Calculated properties

Task: estimate the r2SCAN meta-GGA result for a (010)-oriented In4PdLa surface (space group Cmcm, orthorhombic) (terminated by 2 In over In).
Answer: work function 4.06 eV

Q: What does rev-vdW-DF2 give for the (010) surface of TaSiC2 (space group Cm) (8.1 Å film)?
A: The work function is 4.22 eV.

Task: estimate the r2SCAN meta-GGA result for the (100) surface of Mg6Si2N (space group Fm-3m) (ending in Mg2Si2 over Mg4N).
Answer: work function 4.20 eV

Q: What does r2SCAN meta-GGA give for the (100) surface of YPdPtSi2 (space group P4/nmm) (ending in YPdPtSi2 over YPdPtSi2)?
A: The work function is 4.32 eV.